{"compound": "rhombohedral ordered AlSe₀.₅S₀.₅", "space_group": "R3m, rhombohedral", "system": "neutral S self-interstitial, 28 atoms per supercell, pure elements as reference", "method": "PBEsol+D3", "remark": "doubtful: it includes the strain energy of another functional's geometry", "formation energy [eV]": -1.1}
{"compound": "C15 Mo₂Zr", "space_group": "Fd3̄m, cubic", "system": "under biaxial strain of +1.2% in the (001) plane", "method": "PET-OMat-S (machine-learned potential)", "E(ε) − E(0) [meV per atom]": 3.569, "half-trace of the in-plane stress tensor (compression negative) [GPa]": 2.552}
{"compound": "orthorhombic MgTb₂SrO₅", "space_group": "Immm, orthorhombic", "method": "r2SCAN meta-GGA", "V/N [Å³/atom]": 13}
{"compound": "triclinic MoBr₂Cl₄", "space_group": "P1̄, triclinic", "method": "HSEsol", "calculated minimum vertical gap between the valence and conduction bands [eV]": 1.25, "ρ [g/cm³]": 3.45, "decomposition energy (negative if stable) [meV per atom]": 63}